DFT results

| Compound | Symmetry | Theory | Remark | ΔE$_{mix}$ vs. I4/mmm BaAg$_{2}$Zn$_{2}$ and I4/mmm BaPd$_{2}$Zn$_{2}$ [meV atom⁻¹] |
|---|---|---|---|---|
| BaAgPdZn2 | F222 | HISS | doubtful: a label or description may not fit the structure that was computed | 22.14 |